DFT results

At the PBEsol level, tetragonal Mg<sub>2</sub>AgAu (#123) shows a unit cell volume of 69.62 Å³ and a number of formula units Z of 1.
At the r2SCAN+rVV10 level, orthorhombic Mn<sub>6</sub>PtSn<sub>6</sub> (#38) shows a unit cell volume (26 atoms) of 502.6 Å³.